Calculations on SiC (Pbca, no. 61) with HSE06 yield a formation enthalpy of -0.24 eV atom⁻¹. Measurements on SiC (phase not stated) find a formation enthalpy of -65.3 kJ/mol (298 K).
With r2SCAN, we obtain for Sr4Ag3Au5 (Pm, no. 6) a formation enthalpy of -0.63 eV atom⁻¹.